DFT results

BaIrNiAu (No. 160) (using the BaIrNiCu cell parameters) was studied in PBEsol+DMFT, where its Sommerfeld coefficient equals 8.032 mJ/(mol K²).

Ir2SnSb (No. 26) was studied in r2SCAN meta-GGA, where its convex hull distance ΔE_hull equals 21 meV per atom, its atomisation energy per atom equals 5.28 eV/atom, its DOS at the Fermi level equals 0.23 per eV per atom, its bare Sommerfeld coefficient equals 2.16 mJ/(mol K²), its crystallographic density D_x equals 13.62 g/cc and its formation energy per atom including spin-orbit coupling equals -0.235 eV/atom.

AmAu4 (I4/mmm) was studied in r2SCAN meta-GGA, where its convex hull distance ΔE_hull equals 40 meV per atom, its atomisation energy per atom equals 3.66 eV/atom, its DOS at the Fermi level equals 0.49 per eV per atom, its bare Sommerfeld coefficient equals 5.75 mJ/(mol K²), its crystallographic density D_x equals 16.14 g/cc and its formation energy per atom including spin-orbit coupling equals -0.463 eV/atom.

Within PBEsol+DMFT, Fe2CoAlC (No. 123) (at 1.5 GPa) is found to have a Sommerfeld coefficient of 28.690 mJ/(mol K²).

ZnRuAs (No. 189) was studied in PBEsol+DMFT, where its Sommerfeld coefficient equals 2.670 mJ/(mol K²).

Mg5ZrIr6 (No. 65) was studied in r2SCAN meta-GGA, where its convex hull distance ΔE_hull equals 34 meV per atom, its atomisation energy per atom equals 5.26 eV/atom, its DOS at the Fermi level equals 0.37 per eV per atom, its bare Sommerfeld coefficient equals 10.4 mJ/(mol K²), its crystallographic density D_x equals 12.4 g/cc and its formation energy per atom including spin-orbit coupling equals -0.491 eV/atom.

Within r2SCAN meta-GGA, MgZn2CrN4 (Pmn21) is found to have a phonon contribution to the entropy (T = 50 K) of 7.2 J/(mol K), a phonon contribution to the entropy (T = 100 K) of 32.0 J/(mol K), a phonon contribution to the entropy (T = 200 K) of 88.8 J/(mol K), a phonon contribution to the entropy (T = 298 K) of 139.2 J/(mol K), a phonon contribution to the entropy (T = 600 K) of 255.2 J/(mol K) and a phonon contribution to the entropy (T = 1000 K) of 350.4 J/(mol K).

Within r2SCAN meta-GGA, Ta4GaAlB2 (No. 187) is found to have a convex hull distance ΔE_hull of 96 meV per atom, an atomisation energy per atom of 6.86 eV/atom, a DOS at the Fermi level of 0.21 per eV per atom, a bare Sommerfeld coefficient of 4.08 mJ/(mol K²), a crystallographic density D_x of 11.71 g/cc and a formation energy per atom including spin-orbit coupling of -0.537 eV/atom.